* orthorhombic SrAl$_{2}$S$_{4}$ (space group Fddd, orthorhombic), Sr self-interstitial (Sr$_{\mathrm{i}}$): r2SCAN with HSE06 band edges (remark: further charges may be stable) ZPL energy for hole capture by the +1 charge state 3.58 eV, Franck–Condon relaxation energy on hole trapping by the +1 charge state 0.34 eV, average phonon energy ⟨ħω⟩ for hole trapping at a defect of charge +1 34 meV, lower bound on the HR factor for hole capture at charge +1 9.9, classical energy barrier for hole capture by multiphonon emission at charge +1 7.71 eV, luminescence peak if a centre of charge +1 captures a hole radiatively 3.24 eV
* tetragonal CaWO$_{4}$ (space group I4$_{1}$/a, tetragonal), interstitial H (H$_{\mathrm{i}}$): r2SCAN with HSE06 band edges (remark: further charges may be stable) ZPL energy for hole capture by the -1 charge state 4.14 eV, Franck–Condon relaxation energy on hole trapping by the -1 charge state 2.38 eV, luminescence peak if a centre of charge -1 captures a hole radiatively 1.76 eV, 300 K emission peak width (FWHM) for capture of a VBM hole by the -1 charge state 0.98 eV